Computed values

MACE-MPA-0 (machine-learned potential) run on Mg2PtSn (Cmc21) finished: volume of the conventional unit cell = 326.5 Å³, number of atoms in the cell = 16, volume per atom = 20.41 Å³
r2SCAN run on tetragonal SrNi2AsP (I4mm, no. 107) finished: cell volume V (10 atoms) = 175.3 Å³, volume per atom = 17.53 Å³
BLYP run on hexagonal indium monoarsenide (InAs) (P63/mmc, no. 194) finished: conventional cell volume = 105.8 Å³, number of formula units Z = 2, volume per atom = 26.45 Å³
r2SCAN run on orthorhombic CaLaGe2 (Amm2, no. 38) finished: unit-cell volume (8 atoms) = 206.6 Å³, volume per atom = 25.82 Å³